HgPaCl₄ (mercury protactinium chloride) (Imma)
functional: r2SCAN+rVV10
electron mass (along c): 3.5 m_e
electron mass (along a): 5.2 m_e

AgRhSe4 (P2/m)
functional: r2SCAN
absorption of a small sphere in water (400 to 700 nm): 15 μm²/μm³
absorption of a small sphere in water (700 to 1350 nm): 3.1 μm²/μm³

Rb₅H₃Cl₂ (C2/m)
functional: HSE06
calculated least direct gap: 4.42 eV
calculated band gap with spin-orbit coupling: 4.16 eV

Ca3Al2N4 (P21/c)
functional: r2SCAN
electron Frohlich coupling: 1.26
electron polaron binding: 82 meV
electron polaron mass: 0.52 m_e
mean longitudinal polar phonon: 64 meV

Pd5InSe (P4/mmm)
functional: r2SCAN
field gradient Vzz (In): -1.32 ×10²¹ V/m²
field gradient's asymmetry (In): 0.00
quadrupole coupling size (In): 24.7 MHz
highest NQR line (In): 4.11 MHz
field gradient Vzz (Se): 3.52 ×10²¹ V/m²
field gradient's asymmetry (Se): 0.00

Mn₂Pd₇Au₂ intermetallic (Imm2)
functional: r2SCAN + spin-orbit coupling
magnetic anisotropy constant: 0.83 MJ/m³
magnetic anisotropy energy: 0.45 meV per magnetic atom

Y₃GaC₃ (yttrium gallium carbide) (Pmma)
functional: r2SCAN
mean Bader basin volume (Y): 15.9 Å³
mean Bader basin volume (Ga): 27.9 Å³
mean Bader basin volume (C): 16.2 Å³

elpasolite Rb₂KGaF₆, CB electrons
functional: r2SCAN + spin-orbit coupling
Seebeck coefficient at 300 K (doping 1e+18 per cm³): -407 μV/K
Seebeck coefficient at 300 K (doping 1e+19 per cm³): -216 μV/K
Seebeck coefficient at 300 K (doping 1e+20 per cm³): -70 μV/K

La₂Mg₃Ag₂ intermetallic (C2/m)
functional: r2SCAN
volume: 26 Å³/atom

alpha-Hf, (0001) surface plane, 15.0-Å-thick slab
functional: PBEsol
work function: 4.4 eV
lab value: Hf (P63/mmc): work function 3.53 eV (thermal work function, thermionic)

Sr4Ag3In (Pmm2), neutral Sr vacancy, Sr-rich
functional: r2SCAN
formation energy: 1.6 eV

ZrP₂ (zirconium phosphide) (P4/nmm)
functional: r2SCAN
mean Bader basin volume (Zr): 12.5 Å³
mean Bader basin volume (P): 19.1 Å³

Y₅Ag₂ intermetallic (C2/c), (111̄) surface plane
functional: r2SCAN
surface energy: 1.1 J/m2

BaSnTe₂ (barium tin telluride) (P2₁/c)
functional: r2SCAN+rVV10
elastic constant (C11): 59.6 GPa
elastic constant (C12): 12.5 GPa
elastic constant (C13): 7.6 GPa
elastic constant (C22): 37.2 GPa
elastic constant (C23): 2.1 GPa
elastic constant (C33): 55.5 GPa

WMoSTeSe₂ (Cm)
functional: LMBJ
mean electron effective mass: 0.66 m_e

Sc₆NbIn₅ intermetallic (Cmmm)
functional: r2SCAN
states at the Fermi level: 0.73 per eV per atom

Mo₄GaTe₄Se₄ (F4̄3m)
functional: PBEsol
remark: doubtful: the smearing may have much effect on the result
net magnetic moment: 0.1 μB/atom

YRhPtIn intermetallic (F4̄3m)
functional: r2SCAN
states at Fermi level with spin-orbit coupling: 0.66 per eV per atom

VMnRu intermetallic (P3m1)
functional: r2SCAN
electrons per atom (filled shells, V 3d): 3.8
band centre from the Fermi level (filled shells, V 3d): -2.45 eV
electrons per atom (filled shells, Mn 3d): 5.7
band centre from the Fermi level (filled shells, Mn 3d): -2.75 eV
electrons per atom (filled shells, Ru 4d): 7.4
band centre from the Fermi level (filled shells, Ru 4d): -3.14 eV

MgPtO₃ (magnesium platinum oxide) (R3c), calculated at 600 K
functional: r2SCAN
frequency below which heat is carried in 100 nm grains (50%): 106 cm-1
frequency below which heat is carried in 100 nm grains (90%): 265 cm-1

Y4Cu2AuSb8 (I-42m)
functional: r2SCAN
remark: metallic, and in good metals electrons carry most of the heat
longitudinal sound speed: 3.84 km/s
transverse sound speed: 1.93 km/s
mean sound speed: 2.16 km/s
Debye temperature: 222 K
minimum lattice thermal conductivity: 0.51 W/(m K)

TlAl(CO₃)₂ (R3̄)
functional: r2SCAN
mean Bader charge (Tl): 0.86 e
mean Bader charge (Al): 2.62 e
mean Bader charge (C): 2.40 e
mean Bader charge (O): -1.38 e

La2MgFe2 (Cmmm)
functional: r2SCAN
bulk modulus: 41 GPa

SmTbBr₃ (samarium terbium bromide) (C2/m)
functional: r2SCAN+rVV10
electron density of states mass: 4.7 m_e
effective density of conduction states at 300 K: 2.6e+20 per cm³
distance to the next conduction band: 0.03 eV
hole mass: 2.8 m_e
hole density of states mass: 5.5 m_e
effective density of valence states at 300 K: 3.3e+20 per cm³

Nb₃S₅ (niobium sulfide) (P1)
functional: HSE06 + spin-orbit coupling
undoped Seebeck coefficient (third, 300 K): 54 μV/K
undoped Seebeck coefficient (third, 600 K): 41 μV/K
undoped Seebeck coefficient (third, 900 K): 37 μV/K

BaCuMnTe₃ (barium copper manganese telluride) (Cmcm)
functional: r2SCAN+rVV10
mean Bader charge (Ba): 1.37 e
mean Bader charge (Cu): 0.18 e
mean Bader charge (Mn): 1.01 e
mean Bader charge (Te): -0.85 e

Mn₂VO₆ (manganese vanadium oxide) (P4₂/mnm), calculated at 600 K
functional: r2SCAN+U
lattice thermal conductivity: 12 W/(m K)
isotopically pure lattice thermal conductivity: 12 W/(m K)
lattice thermal conductivity in 100 nm grains: 8.9 W/(m K)
lattice thermal diffusivity: 3.0 mm²/s
isochoric heat capacity: 3.97 MJ/(m³ K)
heat capacity weighted anharmonic linewidth percent of frequency: 2.3

AgIn₂AsSe₂ (I4̄m2)
functional: r2SCAN+rVV10
shear modulus: 16.2 GPa
Young's modulus: 44.2 GPa
Poisson ratio: 0.37
density: 5.68 g/cm³
hydrostatic bulk modulus: 55.2 GPa
universal anisotropy index: 0.71

Ag₂InBSe₄ (I4̄), holes
functional: HSE06 + spin-orbit coupling
Seebeck coefficient at 900 K (doping 1e+18 per cm³): 768 μV/K
Seebeck coefficient at 900 K (doping 1e+19 per cm³): 570 μV/K
Seebeck coefficient at 900 K (doping 1e+20 per cm³): 372 μV/K
Seebeck coefficient at 900 K (doping 1e+21 per cm³): 179 μV/K

Sr₄ZnAu intermetallic (P4/mmm)
functional: HSE06
lowest optical phonon at the zone centre (negative if imaginary): 16.84 cm⁻¹

Hf₂Zr₂C₃O (R3̄m)
functional: r2SCAN
shear modulus: 159 GPa
Young's modulus: 386 GPa
Poisson ratio: 0.21
density: 9.75 g/cm³
hydrostatic bulk modulus: 225 GPa
universal anisotropy index: 0.04

YAg4Zn (C2/m)
functional: r2SCAN
mean Bader charge (Y): 1.73 e
mean Bader charge (Ag): -0.47 e
mean Bader charge (Zn): 0.14 e